{"formula": "Ni3SeO6", "sg": "R3", "xc": "r²SCAN+U", "average volume per atom [Å³/atom]": 9.7}
{"formula": "Zr12Co5Bi", "sg": "Immm", "xc": "r²SCAN", "average volume per atom [Å³/atom]": 19.9}
{"formula": "IrAlO4", "sg": "I41md", "xc": "PBEsol", "average volume per atom [Å³/atom]": 9.7}
{"formula": "LaYSc", "sg": "P3m1", "xc": "r²SCAN", "average volume per atom [Å³/atom]": 31.4}
{"formula": "RbZnSnCl5", "sg": "C2/c", "xc": "r²SCAN+rVV10", "average volume per atom [Å³/atom]": 30.4}
{"formula": "Al3P2Sb", "sg": "Cm", "xc": "HSE06", "average volume per atom [Å³/atom]": 23.2}
{"formula": "MgPb2SnSe2S2", "sg": "P2/m", "xc": "SCAN", "average volume per atom [Å³/atom]": 25.1}
{"formula": "Hf4Ag3PdCu4", "sg": "Amm2", "xc": "PET-MAD-S 1.6 (machine-learned potential)", "average volume per atom [Å³/atom]": 16.5}
{"formula": "C13H9IN2O6", "sg": "P-1", "xc": "r²SCAN+rVV10", "average volume per atom [Å³/atom]": 10.5}
{"formula": "PbPO2Br", "sg": "I4mm", "xc": "PBEsol", "average volume per atom [Å³/atom]": 17.0}
{"formula": "MnPtAl", "sg": "P63/mmc", "xc": "r²SCAN", "average volume per atom [Å³/atom]": 14.9}
{"formula": "Ag4Au2Bi3", "sg": "C2/m", "xc": "r²SCAN", "average volume per atom [Å³/atom]": 22.4}
{"formula": "MnIr7", "sg": "Fm-3m", "xc": "r²SCAN", "average volume per atom [Å³/atom]": 14.1}
{"formula": "Ba3CaSn2", "sg": "Ibam", "xc": "r²SCAN", "average volume per atom [Å³/atom]": 42.9}
{"formula": "Ta2Be", "sg": "I4/mcm", "xc": "r²SCAN", "average volume per atom [Å³/atom]": 14.8}
{"formula": "TaCo6Ti5", "sg": "Cmmm", "case": "external pressure of 5 GPa", "xc": "SevenNet-l3i5 (machine-learned potential)", "average volume per atom [Å³/atom]": 13.0}